Simulation summary

monoclinic Mg4O5Sn in C2/m; r2SCAN+rVV10; calculated direct band gap 1.43 eV
orthorhombic BC2Ta4 in Cmcm; r²SCAN; volume-normalized absorption cross section of a small nanosphere in water (400–700 nm) 14 μm²/μm³; volume-normalized absorption cross section of a small nanosphere in water (700–1350 nm) 3.9 μm²/μm³